DFT results

According to r2SCAN+rVV10, rhombohedral O12P3RbTi2 (R-3c) has a conventional cell volume (hexagonal axes, Z = 6) of 1412 Å³ and a volume per atom of 13.07 Å³.
According to PBEsol+D3, rhombohedral HgMg3Se3Te (R3m) has a conventional cell volume (hexagonal axes) of 660.0 Å³ and a number of formula units Z of 3.
At the r2SCAN level, orthorhombic Ba6Cu4InO10S4Sc3 (Amm2) shows a conventional cell volume of 940.2 Å³ and a number of atoms in the cell of 56.
At the SevenNet-0 (machine-learned potential) level, Fe3GeO4 (I-42m) (remark: not the ground state) shows a conventional cell volume of 212.5 Å³, a number of formula units Z of 2 and a volume per atom of 13.28 Å³.
At the PET-OMAD-S (machine-learned potential) level, trigonal MoTa2W9 (P-3m1) shows a conventional cell volume (12 atoms) of 191.3 Å³.
At the HSE06 level, Li2HgSiS2Se2 (Fmm2) shows a conventional cell volume (Z = 4) of 712.1 Å³ and a volume per atom of 22.25 Å³.
According to HSE06, rhombohedral Pb5S4Te (R-3m) has a conventional cell volume (hexagonal axes) of 840.5 Å³ and a number of formula units Z of 3.
At the r2SCAN level, cubic In4PSb3 (P-43m) shows a conventional cell volume of 261.0 Å³ and a number of atoms in the cell of 8.
According to PBEsol, Ca4La (R-3m) has a conventional cell volume (hexagonal axes) of 583.0 Å³ and a number of formula units Z of 3.
According to HSE06, trigonal BaMg2N2 (P-3m1) has a conventional cell volume of 78.00 Å³ and a number of atoms in the cell of 5.
At the PBEsol level, monoclinic AlO8Te2V (P2_1/c) shows a conventional cell volume of 611.0 Å³ and a number of formula units Z of 4.
According to HSE06, Zr3PAs (Cmcm) has a conventional cell volume of 399.2 Å³ and a number of formula units Z of 4.
At the PBEsol level, CoNiAu2Sn8 (Pmmm) shows a conventional cell volume (12 atoms) of 264.9 Å³ and a volume per atom of 22.08 Å³.
According to PBE, B2 TiCo (Pm-3m) (remark: doubtful) has a conventional cell volume of 26.17 Å³, a number of atoms in the cell of 2 and a volume per atom of 13.09 Å³.
At the PBEsol level, TaWMoCo5 (Amm2) shows a conventional cell volume (16 atoms) of 194.8 Å³.
At the r2SCAN0 level, rhombohedral AuF48KPd7Zn7 (R3) shows a conventional cell volume (hexagonal axes, Z = 3) of 2379 Å³ and a volume per atom of 12.39 Å³.